Computed values

Calculations on tetragonal tantalum tetratelluride (P4/mcc) with GGA-PBEsol yield a volume of the conventional unit cell of 285.1 Å³ and a number of atoms in the cell of 10.
With r2SCAN+U+rVV10, we obtain for monoclinic Cu2 O4 Ti1 (P2/m) a volume of the conventional unit cell of 736.4 Å³, a number of atoms in the cell of 70 and a volume per atom of 10.52 Å³.
Calculations on hexagonal ordered Zr₀.₅Ti₀.₅S (P6̄m2) with r²SCAN yield a volume of the conventional unit cell of 65.68 Å³ and a number of atoms in the cell of 4.
Calculations on B2 cobalt aluminide with r²SCAN yield a volume of the conventional unit cell (2 atoms) of 22.76 Å³.
Calculations on tetragonal Ag1 Pd14 V1 (P4/mmm) with r²SCAN yield a volume of the conventional unit cell of 239.2 Å³ and a number of atoms in the cell of 16.
With rVV10, we obtain for trigonal Mo1 Re3 Se2 Te6 (P3m1) a volume of the conventional unit cell of 305.7 Å³, a number of formula units Z of 1 and a volume per atom of 25.48 Å³.
With r²SCAN, we obtain for orthorhombic As4 K1 Rh4 Sr1 (Cmmm) a volume of the conventional unit cell of 409.2 Å³ and a number of atoms in the cell of 20.
With PET-OMAD-S (machine-learned potential), we obtain for PtAg3Sn4 (P2/m) a volume of the conventional unit cell of 174.6 Å³, a number of atoms in the cell of 8 and a volume per atom of 21.82 Å³.
With SevenNet-0 (machine-learned potential), we obtain for NiAu4Cu2 (I4/mmm) a volume of the conventional unit cell of 230.4 Å³ and a number of formula units Z of 2.
With rev-vdW-DF2, we obtain for monoclinic ordered Sn₀.₅Ge₀.₅Sb₄S₇ (P2/m) a volume of the conventional unit cell of 573.4 Å³ and a number of atoms in the cell of 24.
Calculations on monoclinic Ca1 Cl4 Mg1 (C2/m) with PBE+D3(BJ) yield a volume of the conventional unit cell of 298.2 Å³ and a number of atoms in the cell of 12.
With r²SCAN, we obtain for hexagonal Ge1 Na2 Zn1 (P6₃/mmc) a volume of the conventional unit cell (8 atoms) of 171.7 Å³.
Calculations on 3C-SiC (F-43m) with MEAM (force field) yield a volume of the conventional unit cell (8 atoms) of 82.85 Å³.
Calculations on BaZnGa2Al (I-4m2) with LDA yield a volume of the conventional unit cell (10 atoms) of 209.0 Å³ and a volume per atom of 20.90 Å³.
With MACE-MPA-0 (machine-learned potential), we obtain for trigonal ordered CuIn₀.₇₅Ga₀.₂₅O₂ (P3̄m1) a volume of the conventional unit cell (16 atoms) of 218.3 Å³ and a volume per atom of 13.64 Å³.
Calculations on yellow-phase cesium tin iodide (Pnma) with r2SCAN+rVV10 yield a volume of the conventional unit cell (20 atoms) of 867.0 Å³.
Calculations on CdZnAl2In2O8 (Cm) with GGA-PBEsol yield a volume of the conventional unit cell (28 atoms) of 326.5 Å³.
Calculations on tetragonal Ir1 Ni2 (I4/mmm) with OFR2 yield a volume of the conventional unit cell (6 atoms) of 70.43 Å³.
With r²SCAN, we obtain for monoclinic S3 Si2 Te1 (C2) a volume of the conventional unit cell of 308.2 Å³ and a number of formula units Z of 2.
With MACE-MPA-0 (machine-learned potential), we obtain for cubic Pb6 S8 Si1 (F4̄3m) a volume of the conventional unit cell (Z = 4) of 2072 Å³ and a volume per atom of 34.53 Å³.
Calculations on tetragonal Os2 Si2 Y1 (I4/mmm) with PET-OMAD-S (machine-learned potential) yield a volume of the conventional unit cell of 164.0 Å³ and a number of atoms in the cell of 10.
Calculations on hexagonal Al1 Sc2 (P6₃/mmc) with r²SCAN yield a volume of the conventional unit cell of 127.5 Å³ and a number of atoms in the cell of 6.
Calculations on BiBr2I (P63/mmc) with GGA-PBEsol yield a volume of the conventional unit cell of 257.8 Å³ and a number of formula units Z of 2.
Calculations on hexagonal Al1 Si1 Yb1 (P6̄m2) with r²SCAN yield a volume of the conventional unit cell of 61.44 Å³, a number of atoms in the cell of 3 and a volume per atom of 20.48 Å³.